Task: estimate the r²SCAN result for hcp Mg in P63/mmc.
Answer: D(E) averaged from about 0.2 eV below to about 0.2 eV above E_F 0.372 states/eV per atom, Fermi-surface average of v_F 9.995 10⁵ m/s, Drude plasma energy ħω_p averaged over directions 7.339 eV, ω_p (basal plane) 7.215 eV, ħω_p,c 7.580 eV and direction-averaged ρλ 10.51 10⁻¹⁶ Ω m²

Q: What does r2SCAN+rVV10 give for cubic hafnium oxysulfide in P2_13, No. 198?
A: The crystal density is 8.29 g/cm^3, the signed distance to the hull of all other phases (positive above) is -19 meV/atom and the atomisation energy per atom is 7.06 eV/atom.

Task: estimate the r2SCAN+U result for tetragonal Li2Co2(SO4)3 in I-4, No. 82.
Answer: net spin moment 0.00 Bohr magnetons per atom

Task: estimate the HSE06@PBE result for vacancy-ordered double perovskite cesium hexachloroplumbate(IV) (+1.5% uniaxial strain parallel to [111]).
Answer: theoretical minimum direct band gap 2.557 eV

Task: estimate the r²SCAN result for cubic CuAl in Pm-3m, No. 221.
Answer: crystal density 5.82 g/cm^3, signed distance to the hull of all other phases (positive above) 69 meV/atom, atomisation energy per atom 3.91 eV/atom and density of states at the Fermi energy 0.26 per eV per atom
When CuAl (body-centered orthorhombic) is measured, the density is 5.13 g/cm³.

Task: estimate the r2SCAN+rVV10 result for monoclinic LiOsO4 in P2/c, No. 13.
Answer: theoretical E_g 0.00 eV

Q: What does HSE06 give for ScInF6 in Fm-3m?
A: The theoretical E_g is 8.33 eV.

Q: What does r²SCAN give for orthorhombic LaMn2Ni3 in Pmma, No. 51?
A: The E_f is -0.22 eV/atom.

Task: estimate the PBE result for double perovskite barium indium tantalate.
Answer: crystal density 7.54 g/cm^3, signed distance to the hull of all other phases (positive above) -50 meV/atom and atomisation energy per atom 5.96 eV/atom

Task: estimate the r²SCAN result for hexagonal Rh3B in P6_322, No. 182.
Answer: theoretical E_g 0.00 eV

Q: What does r²SCAN give for triclinic AgCr2O4(SO4)2 in P-1, No. 2?
A: The crystal density is 3.26 g/cm^3, the signed distance to the hull of all other phases (positive above) is 54 meV/atom, the atomisation energy per atom is 4.35 eV/atom and the density of states at the Fermi energy is 0.08 per eV per atom.

Q: What does r2SCAN+rVV10 with independent particles and HSE06's gap give for Ca3Be4Zn2As6 in P-3m1 (gap: HSE06, wavelength: 589, thickness: 500)?
A: The polarization anisotropy of the absorption onset is 0.11 eV, the linear absorption coefficient at a wavelength of 589 nm is 0.00 per μm, the photovoltaic efficiency limit for an absorber thickness of 500 nm is 4.8 % and the ε_∞ (IPA) is 9.26.